Zn6InGa6 [Immm]
functional: r²SCAN
imaginary part of the dielectric constant due to interband transitions at 0.5 eV: 270
imaginary part of the dielectric constant due to interband transitions at 0.75 eV: 168
imaginary part of the dielectric constant due to interband transitions at 1 eV: 102
imaginary part of the dielectric constant due to interband transitions at 1.25 eV: 66
imaginary part of the dielectric constant due to interband transitions at 1.5 eV: 43
imaginary part of the dielectric constant due to interband transitions at 2 eV: 24

ZnRhMg₂Ba [P4/mmm, no. 123]
functional: r²SCAN
imaginary part of the dielectric constant due to interband transitions at 3 eV: 10
imaginary part of the dielectric constant due to interband transitions at 5 eV: 4.5

NbPdPt6 [Fmmm]
functional: r²SCAN
imaginary part of the dielectric constant due to interband transitions at 3 eV: 19
imaginary part of the dielectric constant due to interband transitions at 5 eV: 6.9

CaPd2Sb [R-3m]
functional: r²SCAN
imaginary part of the dielectric constant due to interband transitions at 3 eV: 5.6
imaginary part of the dielectric constant due to interband transitions at 5 eV: 6.3

Ni₁₅TiGe₄ [P4/mmm, no. 123]
functional: r²SCAN
imaginary part of the dielectric constant due to interband transitions at 0.5 eV: 38
imaginary part of the dielectric constant due to interband transitions at 0.75 eV: 60
imaginary part of the dielectric constant due to interband transitions at 1 eV: 56
imaginary part of the dielectric constant due to interband transitions at 1.25 eV: 70
imaginary part of the dielectric constant due to interband transitions at 1.5 eV: 58
imaginary part of the dielectric constant due to interband transitions at 2 eV: 27

PbYb [P4/mmm, no. 123]
functional: r²SCAN
imaginary part of the dielectric constant due to interband transitions at 0.5 eV: 49
imaginary part of the dielectric constant due to interband transitions at 0.75 eV: 82
imaginary part of the dielectric constant due to interband transitions at 1 eV: 40
imaginary part of the dielectric constant due to interband transitions at 1.25 eV: 21
imaginary part of the dielectric constant due to interband transitions at 1.5 eV: 17
imaginary part of the dielectric constant due to interband transitions at 2 eV: 11

CuGa5O8 [F-43m]
functional: r²SCAN
imaginary part of the dielectric constant due to interband transitions at 3 eV: 0.04
imaginary part of the dielectric constant due to interband transitions at 5 eV: 1.9

Bi₄Y₅P [I4/m, no. 87]
functional: r2SCAN+rVV10
imaginary part of the dielectric constant due to interband transitions at 0.5 eV: 5.1
imaginary part of the dielectric constant due to interband transitions at 0.75 eV: 3.1
imaginary part of the dielectric constant due to interband transitions at 1 eV: 11
imaginary part of the dielectric constant due to interband transitions at 1.25 eV: 15
imaginary part of the dielectric constant due to interband transitions at 1.5 eV: 13
imaginary part of the dielectric constant due to interband transitions at 2 eV: 12

Sc2NiPt2 [Immm]
functional: r²SCAN
imaginary part of the dielectric constant due to interband transitions at 3 eV: 13
imaginary part of the dielectric constant due to interband transitions at 5 eV: 8.5

AgBa₂Tl₂O₆ [C2/m, no. 12]
functional: r²SCAN
imaginary part of the dielectric constant due to interband transitions at 0.5 eV: 1.0
imaginary part of the dielectric constant due to interband transitions at 0.75 eV: 1.7
imaginary part of the dielectric constant due to interband transitions at 1 eV: 2.8
imaginary part of the dielectric constant due to interband transitions at 1.25 eV: 1.7
imaginary part of the dielectric constant due to interband transitions at 1.5 eV: 0.74
imaginary part of the dielectric constant due to interband transitions at 2 eV: 0.66

BiGa₄Mg₅ [P4/mmm, no. 123]
functional: r²SCAN
imaginary part of the dielectric constant due to interband transitions at 3 eV: 14
imaginary part of the dielectric constant due to interband transitions at 5 eV: 2.7

TaTi₂Ge₂ [P4/mbm, no. 127]
functional: r²SCAN
imaginary part of the dielectric constant due to interband transitions at 0.5 eV: 53
imaginary part of the dielectric constant due to interband transitions at 0.75 eV: 31
imaginary part of the dielectric constant due to interband transitions at 1 eV: 35
imaginary part of the dielectric constant due to interband transitions at 1.25 eV: 31
imaginary part of the dielectric constant due to interband transitions at 1.5 eV: 26
imaginary part of the dielectric constant due to interband transitions at 2 eV: 18

V3Cr2Al [P4/mmm]
functional: r²SCAN
imaginary part of the dielectric constant due to interband transitions at 0.5 eV: 47
imaginary part of the dielectric constant due to interband transitions at 0.75 eV: 33
imaginary part of the dielectric constant due to interband transitions at 1 eV: 28
imaginary part of the dielectric constant due to interband transitions at 1.25 eV: 28
imaginary part of the dielectric constant due to interband transitions at 1.5 eV: 33
imaginary part of the dielectric constant due to interband transitions at 2 eV: 25

AlGa₆In [Amm2, no. 38]
functional: r²SCAN
imaginary part of the dielectric constant due to interband transitions at 0.5 eV: 183
imaginary part of the dielectric constant due to interband transitions at 0.75 eV: 112
imaginary part of the dielectric constant due to interband transitions at 1 eV: 64
imaginary part of the dielectric constant due to interband transitions at 1.25 eV: 35
imaginary part of the dielectric constant due to interband transitions at 1.5 eV: 27
imaginary part of the dielectric constant due to interband transitions at 2 eV: 18

cubic copper diselenide
functional: r²SCAN
imaginary part of the dielectric constant due to interband transitions at 3 eV: 8.7
imaginary part of the dielectric constant due to interband transitions at 5 eV: 8.6

NbTeSe [R3m, no. 160]
functional: r2SCAN+rVV10
imaginary part of the dielectric constant due to interband transitions at 0.5 eV: 0.00
imaginary part of the dielectric constant due to interband transitions at 0.75 eV: 1.0
imaginary part of the dielectric constant due to interband transitions at 1 eV: 7.7
imaginary part of the dielectric constant due to interband transitions at 1.25 eV: 11
imaginary part of the dielectric constant due to interband transitions at 1.5 eV: 8.3
imaginary part of the dielectric constant due to interband transitions at 2 eV: 8.0